Simulation summary

r2SCAN+rVV10 with HSE06 band edges predicts that K(110) deposited on YOF(0001) (rhombohedral oxyfluoride structure) has an electron barrier of 1.01 eV.

r2SCAN with HSE06 band edges gives CoSi in contact with Si(111), with interfacial B (remark: this method failed its lab check) an electron barrier of 0.80 eV and a hole barrier of 0.32 eV.